Calculated properties

Crystal & Symmetry & Functional & C*_ab & Redness (a*) & Plasma energy (minimum over polarisation directions) [eV] & Visible light transmittance of a film 10 nm thick [%] & R(633 nm) [%] & Polarization-dependent reflectance difference (633 nm) [points] \\
\hline
CuZr2GeSi3 & Cmcm & r²SCAN & 1 & 0.00 & 2.09 & 19 & 53 & 3 \\